r2SCAN predicts that Sc2Zn2Ga (P4/mbm) has an energy above hull (E_hull) of 82 meV atom⁻¹, an energy of cohesion of 3.22 eV/atom, a density of states at the Fermi level of 0.61 per eV per atom, an unrenormalized Sommerfeld coefficient γ0 of 7.25 mJ/(mol K²) and a mass per unit volume of 5.32 g/cm^3.

r2SCAN gives Rb₃Cu₂PdCl₉ (P3̄m1, #164) an energy above hull (E_hull) of 7 meV atom⁻¹, an energy of cohesion of 3.08 eV/atom, a density of states at the Fermi level of 0.16 per eV per atom, an unrenormalized Sommerfeld coefficient γ0 of 5.7 mJ/(mol K²) and a mass per unit volume of 3.84 g/cm^3.

r2SCAN predicts that Y2ScZr3N6 (C2/m) has an energy above hull (E_hull) of 21 meV atom⁻¹, an energy of cohesion of 6.84 eV/atom, a density of states at the Fermi level of 0.24 per eV per atom, an unrenormalized Sommerfeld coefficient γ0 of 7.0 mJ/(mol K²) and a mass per unit volume of 6.33 g/cm^3.

r2SCAN predicts that Rh₃Pd₂Pt₄ (C2/m, #12) has an energy above hull (E_hull) of 31 meV atom⁻¹, an energy of cohesion of 5.25 eV/atom, a density of states at the Fermi level of 1.15 per eV per atom, an unrenormalized Sommerfeld coefficient γ0 of 24.30 mJ/(mol K²), a mass per unit volume of 16.23 g/cm^3 and a ΔHf (incl. SOC) of -0.006 eV/atom.

r2SCAN predicts that PdSb₂O₆ (P4₂/mnm, #136) has a heat capacity at 50 K and constant volume of 20.7 J/(mol K), a heat capacity at 100 K and constant volume of 65.7 J/(mol K), a heat capacity at 200 K and constant volume of 131.4 J/(mol K), a heat capacity at 298 K and constant volume of 168.3 J/(mol K), a heat capacity at 600 K and constant volume of 207.0 J/(mol K) and a heat capacity at 1000 K and constant volume of 217.8 J/(mol K).

r2SCAN+rVV10 predicts that LaGaSe2 (Cm) has a vib. entropy (50 K) of 19.2 J/(mol K), a vib. entropy (100 K) of 59.6 J/(mol K), a vib. entropy (200 K) of 118.4 J/(mol K), a vib. entropy (298 K) of 156.0 J/(mol K), a vib. entropy (600 K) of 224.4 J/(mol K) and a vib. entropy (1000 K) of 275.2 J/(mol K).

r2SCAN predicts that ThPS (P4/nmm, #129) has an energy above hull (E_hull) of 30 meV atom⁻¹, an energy of cohesion of 5.86 eV/atom, a density of states at the Fermi level of 0.31 per eV per atom, an unrenormalized Sommerfeld coefficient γ0 of 2.22 mJ/(mol K²), a mass per unit volume of 7.55 g/cm^3 and a ΔHf (incl. SOC) of -1.756 eV/atom.

r2SCAN+rVV10, quasi-harmonic to first order, at constant pressure, with the electrons' part, if any predicts that AgIn₃P₂Se₂ (P4̄m2, #115) has a r2SCAN isobaric heat capacity at 300 K of 186.4 J/(mol K).

r2SCAN gives bcc Mg a superconducting London penetration depth of 29 nm, a superconducting coherence length of 12000 nm, a γ (with electron-phonon mass enhancement) of 1.3 mJ/(K² mol of formula units), a DOS at EF summed over both spin channels of 0.39 per eV per atom, a ħω_p of 8.3 eV and a root-mean-square Fermi velocity of 1.23 ×10⁶ m/s. In experiments on Mg (P63/mmc), the Sommerfeld coefficient is 1.32 mJ/(mol K²) (low-temperature calorimetry).

PBEsol+DMFT predicts that SrNi2SiGe (Fmm2) has an electronic specific heat coefficient Cel/T of 8.080 mJ/(mol K²).

PBEsol+DMFT predicts that Ti₂AlN MAX phase has an electronic specific heat coefficient Cel/T of 5.592 mJ/(mol K²). Experiment gives Ti2AlN (P63/mmc) a Sommerfeld coefficient of 5.92 mJ/(mol K²) (MAX phase, low-temperature heat capacity).

r2SCAN+rVV10 predicts that Hg4MnSe5 (I-4) has an energy above hull (E_hull) of 30 meV atom⁻¹, an energy of cohesion of 2.35 eV/atom, a density of states at the Fermi level of 0.005 per eV per atom, an unrenormalized Sommerfeld coefficient γ0 of 0.11 mJ/(mol K²), a mass per unit volume of 7.41 g/cm^3 and a ΔHf (incl. SOC) of -0.369 eV/atom.

r2SCAN+U gives Mg₂Ni₃O₈ (C2/m, #12) a vib. entropy (50 K) of 5 J/(mol K), a vib. entropy (100 K) of 26 J/(mol K), a vib. entropy (200 K) of 96 J/(mol K), a vib. entropy (298 K) of 172 J/(mol K), a vib. entropy (600 K) of 355 J/(mol K) and a vib. entropy (1000 K) of 511 J/(mol K).

r2SCAN predicts that Au5Zn4Bi (P4/mmm) has an energy above hull (E_hull) of 59 meV atom⁻¹, an energy of cohesion of 2.66 eV/atom, a density of states at the Fermi level of 0.25 per eV per atom, an unrenormalized Sommerfeld coefficient γ0 of 5.9 mJ/(mol K²), a mass per unit volume of 13.92 g/cm^3 and a ΔHf (incl. SOC) of -0.128 eV/atom.

r2SCAN predicts that Ni4GeSb (Cmcm) has an energy above hull (E_hull) of 87 meV atom⁻¹, an energy of cohesion of 4.33 eV/atom, a density of states at the Fermi level of 0.61 per eV per atom, an unrenormalized Sommerfeld coefficient γ0 of 8.58 mJ/(mol K²), a mass per unit volume of 9.10 g/cm^3 and a ΔHf (incl. SOC) of -0.159 eV/atom.

PBEsol+DMFT predicts that V₃CP (Cmcm, #63) ((001) plane strained biaxially by +0.5%) has an electronic specific heat coefficient Cel/T of 11.695 mJ/(mol K²).